Computed values

Task: estimate the strained cells' stresses (r2SCAN) result for AgScSe$_2$ (R$\bar{3}$m, rhombohedral) (temperature: 300, bands: hse06, carriers: holes, doping: 19).
Answer: P-wave modulus M as provided to AMSET 91 GPa

Q: What does strained cells' stresses (r2SCAN+rVV10) give for Pb2SeS (R-3m) (temperature: 900, bands: hse06, carriers: electrons, doping: 19)?
A: The P-wave modulus M as provided to AMSET is 99 GPa.

Q: What does strained cells' stresses (r2SCAN) give for Sr3As4 (Fdd2) (temperature: 600, bands: hse06, carriers: electrons, doping: 19)?
A: The P-wave modulus M as provided to AMSET is 74 GPa.

Q: What does strained cells' stresses (r2SCAN+rVV10) give for YSb$_3$Te$_6$ (P2$_1$/m, monoclinic)?
A: The P-wave modulus M as provided to AMSET is 45 GPa.

Task: estimate the strained cells' stresses (r2SCAN) result for Y$_2$Bi$_2$O$_7$ (P2$_1$, monoclinic).
Answer: P-wave modulus M as provided to AMSET 176 GPa